Computed values

Q: What does HSE give for Sc2Ba2O5 in P4/mmm, #123 (6 GPa)?
A: The volumetric change is -4.649 %.

Task: estimate the r²SCAN result for PdCo5 in P-3m1, #164 (5 GPa).
Answer: volumetric change -2.280 %